Simulation summary

Crystal	Symmetry	Theory	Result
tetragonal VRh<sub>2</sub>Ga	I4/mmm, No. 139	TASK	total magnetic moment per atom 0.3 μ_B/atom
ZnMnCl4	P2/m	HSE06 hybrid DFT	calculated single-layer band gap 4.89 eV